Q: What does r2SCAN give for CaIr2Zn3 (space group Cmcm)?
A: The mean Ca Bader volume is 14.3 Å³, the mean Ir Bader volume is 23.7 Å³ and the mean Zn Bader volume is 14.9 Å³.

Task: estimate the r2SCAN result for SrMn2P2 (space group I4/mmm).
Answer: mean Sr Bader volume 19.5 Å³, mean Mn Bader volume 12.6 Å³ and mean P Bader volume 27.0 Å³

Q: What does r2SCAN give for Hf3Pd4 (space group R-3)?
A: The mean Hf Bader volume is 13.5 Å³ and the mean Pd Bader volume is 20.7 Å³.

Task: estimate the r2SCAN result for LaFeNi (space group Imma).
Answer: mean La Bader volume 20.4 Å³, mean Ni Bader volume 16.4 Å³ and mean Fe Bader volume 15.5 Å³

Task: estimate the r2SCAN result for ZrCrB2 (space group Amm2).
Answer: mean Zr Bader volume 12.5 Å³, mean Cr Bader volume 11.4 Å³ and mean B Bader volume 9.7 Å³

Q: What does r2SCAN give for Y4NiGa (space group P21/m)?
A: The mean Y Bader volume is 21.4 Å³, the mean Ni Bader volume is 33.4 Å³ and the mean Ga Bader volume is 38.2 Å³.

Q: What does r2SCAN give for Ti3CoNi2 (space group P-3m1)?
A: The mean Ti Bader volume is 10.1 Å³, the mean Co Bader volume is 16.9 Å³ and the mean Ni Bader volume is 16.6 Å³.

Task: estimate the r2SCAN result for Pb4Zr2Sb2O13 (space group Imm2).
Answer: mean Pb Bader volume 22.1 Å³, mean Zr Bader volume 10.0 Å³, mean Sb Bader volume 8.9 Å³ and mean O Bader volume 13.8 Å³

Q: What does r2SCAN give for Y2Pd4Al3 (space group Cmce)?
A: The mean Y Bader volume is 15.2 Å³, the mean Pd Bader volume is 25.6 Å³ and the mean Al Bader volume is 9.3 Å³.

Q: What does r2SCAN+rVV10 give for Sb4Te3 (space group R-3m)?
A: The mean Sb Bader volume is 29.4 Å³ and the mean Te Bader volume is 35.8 Å³.

Task: estimate the r2SCAN result for CaY4Mg5 (space group P4/mmm).
Answer: mean Ca Bader volume 17.9 Å³, mean Y Bader volume 24.2 Å³ and mean Mg Bader volume 33.9 Å³

Q: What does r2SCAN give for Zr2Pd4Pt (space group C2/m)?
A: The mean Zr Bader volume is 12.8 Å³, the mean Pd Bader volume is 17.7 Å³ and the mean Pt Bader volume is 19.3 Å³.

Q: What does r2SCAN+rVV10 give for Rb5As2I2 (space group Cmce)?
A: The mean Rb Bader volume is 30.8 Å³, the mean As Bader volume is 47.3 Å³ and the mean I Bader volume is 59.3 Å³.

Q: What does r2SCAN+rVV10 give for CaLa3Se4 (space group Pm-3m)?
A: The mean Ca Bader volume is 14.6 Å³, the mean La Bader volume is 23.2 Å³ and the mean Se Bader volume is 34.2 Å³.

Q: What does r2SCAN give for TaW (space group Cm)?
A: The mean Ta Bader volume is 15.5 Å³ and the mean W Bader volume is 18.2 Å³.

Task: estimate the r2SCAN+U+rVV10 result for NiPt(NH3)4(C2O4)2·4H2O (space group I222).
Answer: mean N Bader volume 14.9 Å³, mean H Bader volume 2.5 Å³, mean Ni Bader volume 8.7 Å³, mean Pt Bader volume 24.5 Å³, mean C Bader volume 5.3 Å³ and mean O Bader volume 17.4 Å³

Task: estimate the r2SCAN+U result for Cs3NaPu2I9 (space group C2/m).
Answer: mean Cs Bader volume 47.1 Å³, mean Na Bader volume 9.8 Å³, mean Pu Bader volume 24.0 Å³ and mean I Bader volume 58.0 Å³

Q: What does r2SCAN give for LaYCuAg (space group F-43m)?
A: The mean La Bader volume is 23.6 Å³, the mean Y Bader volume is 18.2 Å³, the mean Cu Bader volume is 26.1 Å³ and the mean Ag Bader volume is 29.6 Å³.

Q: What does r2SCAN give for MnPd2Ag (space group I4/mmm)?
A: The mean Mn Bader volume is 11.5 Å³, the mean Pd Bader volume is 17.4 Å³ and the mean Ag Bader volume is 15.9 Å³.

Q: What does r2SCAN+rVV10 give for CsTe2F9 (space group P-1)?
A: The mean Cs Bader volume is 34.2 Å³, the mean Te Bader volume is 16.0 Å³ and the mean F Bader volume is 15.3 Å³.

Task: estimate the r2SCAN+rVV10 result for TlZnSnCl5 (space group C2/c).
Answer: mean Tl Bader volume 32.9 Å³, mean Zn Bader volume 12.7 Å³, mean Sn Bader volume 22.5 Å³ and mean Cl Bader volume 33.1 Å³

Task: estimate the r2SCAN+rVV10 result for NH4I3 (space group Pnma).
Answer: mean N Bader volume 16.2 Å³, mean H Bader volume 3.3 Å³ and mean I Bader volume 45.8 Å³

Task: estimate the r2SCAN+rVV10 result for C2H6O6Sr (space group P212121).
Answer: mean Sr Bader volume 16.7 Å³, mean H Bader volume 3.2 Å³, mean C Bader volume 6.3 Å³ and mean O Bader volume 16.9 Å³

Task: estimate the r2SCAN result for Y4NiAl (space group F-43m).
Answer: mean Y Bader volume 21.0 Å³, mean Ni Bader volume 30.9 Å³ and mean Al Bader volume 33.1 Å³

Task: estimate the r2SCAN result for Ca5MnP4 (space group Cm).
Answer: mean Ca Bader volume 14.9 Å³, mean Mn Bader volume 15.1 Å³ and mean P Bader volume 38.2 Å³

Q: What does r2SCAN give for ZrCu2Al4 (space group P21/m)?
A: The mean Zr Bader volume is 15.8 Å³, the mean Cu Bader volume is 24.5 Å³ and the mean Al Bader volume is 10.6 Å³.

Task: estimate the r2SCAN result for ZrCu2Zn (space group F-43m).
Answer: mean Zr Bader volume 13.8 Å³, mean Cu Bader volume 14.8 Å³ and mean Zn Bader volume 15.0 Å³

Q: What does r2SCAN give for La8MgCo2 (space group C2/m)?
A: The mean La Bader volume is 34.6 Å³, the mean Mg Bader volume is 18.9 Å³ and the mean Co Bader volume is 27.1 Å³.

Q: What does r2SCAN give for Au5Ga (space group P21/m)?
A: The mean Au Bader volume is 18.5 Å³ and the mean Ga Bader volume is 12.5 Å³.

Task: estimate the r2SCAN result for DyAgZrS4 (space group Imma).
Answer: mean Ag Bader volume 23.0 Å³, mean Dy Bader volume 15.6 Å³, mean Zr Bader volume 12.6 Å³ and mean S Bader volume 28.5 Å³

Q: What does r2SCAN+rVV10 give for Pa2PI2 (space group P-3m1)?
A: The mean Pa Bader volume is 22.3 Å³, the mean P Bader volume is 23.3 Å³ and the mean I Bader volume is 41.7 Å³.

Q: What does r2SCAN+rVV10 give for Rb3NaAu2Sb2 (space group Pm)?
A: The mean Rb Bader volume is 29.4 Å³, the mean Na Bader volume is 13.0 Å³, the mean Au Bader volume is 35.0 Å³ and the mean Sb Bader volume is 49.7 Å³.